Computed values

## Y6WO12 (#148), W 4f, reference: tungsten, in space group 229
r2SCAN results
binding energy from the valence band top: 33.48 eV
binding energy shift: 2.08 eV
initial state part of the shift: 0.61 eV
screening part of the shift: 1.47 eV

## I4/mmm Sr4P2O(101) on P3221 SiO2(10-10), fit 3
r²SCAN+rVV10 with HSE06 band edges results
valence offset (film less substrate): 5.19 eV
conduction offset (film less substrate): -0.773 eV

## Ca2AgNpO6 (#12)
r2SCAN results
sizes of spin moments (with spin-orbit coupling, Ag): 0.37 μB
sizes of spin moments (with spin-orbit coupling, Np): 0.88 μB

## ZrPdGe (#62), hole carriers
HSE06 + SOC results
Seebeck coefficient at 300 K (doping 1e+18 per cm³): -16 μV/K
Seebeck coefficient at 300 K (doping 1e+19 per cm³): -14 μV/K
Seebeck coefficient at 300 K (doping 1e+20 per cm³): 4 μV/K
Seebeck coefficient at 300 K (doping 1e+21 per cm³): 40 μV/K

## monoclinic Ta2Se3(10-1) on a cubic Al(110) substrate
r²SCAN+rVV10 results
work of separation: 0.775 J/m²
shortest distance across: 2.54 Å
contact potential: 0.381 eV

## M-type hexaferrite PbFe12O19
HSE06+D3 results
remark: D3 may have made this false
computed least direct gap: 3.07 eV

## cubic NiSi2(110) on a cubic MgO(100) substrate
r²SCAN+rVV10 results
remark: this method failed a lab check: work of separation
work of separation: 0.464 J/m²

## KCu3Te2 (#12)
r2SCAN results
electron mass (along b): 0.15 m_e
electron mass (normal to the ab plane): 0.19 m_e
electron mass (along a): 0.26 m_e